r²SCAN+rVV10 with HSE06 band edges gives an interstitial H atom in platinum disulphide (PtS₂) (R-3m, rhombohedral) (growth conditions giving the lowest defect formation energy) a formation energy for EF in the middle of the band gap of 1.27 eV. DFT (r2SCAN) predicts that Ca2Pt3Si (P63/mmc) has a Ca 3d contribution to N(EF) in states per eV per Ca atom of 0.30, a Pt 5d contribution to N(EF) in states per eV per Pt atom of 0.30 and a Si 3p contribution to N(EF) in states per eV per Si atom of 0.74. r²SCAN shifted to the HSE06 gap predicts that Rb2Hg2TeO6 (C2/m) has a principal refractive index at 589 nm (axis inclined 11° to c) of 1.89, a 589 nm refractive index along an indicatrix axis inclined at 11° to a of 2.05 and a b-axis refractive index at 589 nm of 2.09. DFT (r2SCAN) predicts that NaY(PO₄)F (C2/m, monoclinic) has an electric field gradient Vzz at P of 1.13 ×10²¹ V/m², an asymmetry parameter of the electric field gradient at P of 0.69, an electric field gradient Vzz at F of -1.57 ×10²¹ V/m² and an asymmetry parameter of the electric field gradient at F of 0.42. DFT (r2SCAN) gives Y₃Al₄ (Immm, orthorhombic) a Drude plasma energy ħΩ_p of 3.75 eV, a root mean square (RMS) electron velocity on the Fermi surface of 5.09 ×10⁵ m/s, a ρ0 × λ of 18.7 ×10⁻¹⁶ Ω m², a minimum plasma frequency of 2.53 eV, an ωp,max of 4.97 eV and a resistivity–mean free path product along the best axis of 11.5 ×10⁻¹⁶ Ω m². DFT (r2SCAN) predicts that TiNiGa (P-62m, hexagonal) has a magnetic moment per atom of 0.0 Bohr magnetons per atom. DFT (r2SCAN) gives Mn₃V(PO₄)₆ (R3, rhombohedral) a volume of 12 Å3/atom. MACE-MPA-0 (machine-learned potential) gives In₄Al₂N₃P₃ (C222, orthorhombic) a bulk modulus of 98 GPa. r²SCAN with HSE06 band edges predicts that 24R-carborundum (R3m, rhombohedral) has a Fermi-level limit for hole doping measured upward from the top of the valence band of -0.64 eV and an EC − EF at the n-type dopability limit of -1.85 eV. DFT (r2SCAN) gives Mg₅Pt₄Ag (P4/mmm, tetragonal) a real part of the dielectric constant at a wavelength of 633 nm of -13 and an imaginary part of the dielectric constant at a wavelength of 633 nm of 15. DFT-PBEsol gives MnIrPtAu (Pmmm, orthorhombic) (remark: not the ground state) a lowest Γ-point phonon frequency excluding acoustic modes (imaginary reported as negative) of 103.1 cm^-1. DFT (r2SCAN) gives zinc-blende GaAs (F-43m) an a-axis lattice thermal conductivity at 300 K (r2SCAN, phonon BTE) of 44.30 W/(m K), a κL along b at 300 K (r2SCAN, phonon BTE) of 44.30 W/(m K), a phonon thermal conductivity along the c axis at 300 K from r2SCAN Boltzmann transport calculations of 44.30 W/(m K), a cutoff MFP giving half of the total lattice thermal conductivity at 300 K by the BTE with the r2SCAN meta-GGA of 179.9 nm, a direction-averaged phonon thermal conductivity of the isotopically pure crystal at 300 K from the Boltzmann transport equation with r2SCAN of 45.34 W/(m K) and a four-phonon scattering fraction for heat-carrying modes at 300 K from the Boltzmann transport equation with r2SCAN of 10.4 %. When it is measured, the thermal conductivity is 46 W/(m K) (300 K). DFT (r2SCAN) predicts that Sr₂BiNbO₆ (P4mm, tetragonal) has an electric field gradient Vzz at Sr of 5.53 ×10²¹ V/m², an asymmetry parameter of the electric field gradient at Sr of 0.20, a Sr quadrupolar coupling constant CQ (absolute value) of 40.8 MHz, a maximum strontium nuclear quadrupole resonance (NQR) frequency of 6.77 MHz, an electric field gradient Vzz at Bi of -35.0 ×10²¹ V/m² and an asymmetry parameter of the electric field gradient at Bi of 0.00. DFT (r2SCAN) gives Pd₁₂Au₃Ga (P4/mmm, tetragonal) a N(EF) with SOC of 1.05 per eV per atom. DFT (r2SCAN) gives Er2Os3Ir (P63/mmc) a D_calc of 17.31 g cm⁻³, an E_compound − E_competing phases of -14 meV atom⁻¹ and a DOS at the Fermi level of 0.80 per eV per atom. DFT (r2SCAN) predicts that SrTi₄(AsO₄)₆ (R-3, rhombohedral) has an elastic modulus c15 of -0.7 GPa.